cubic Mn2FeSn (space group F-43m) was studied in HSE03 (remark: another spin order may be lower), where its magnetic moment equals 11.32 μB/formula unit.